Calculated properties

optB88-vdW predicts that orthorhombic silicon monophosphide (Cmc21, no. 36) has a cell volume (Z = 24) of 1008 Å³.
r2SCAN meta-GGA gives YCd2 (Cmcm, no. 63) a cell volume of 288.0 Å³, a number of atoms in the cell of 12 and a volume per atom of 24.00 Å³.